Computed values

Al$_{5}$N$_{2}$As$_{3}$ (space group R3m), at a pressure of 3 GPa | r2SCAN meta-GGA | lowest optical phonon at the zone centre (negative if imaginary) 52.88 cm⁻¹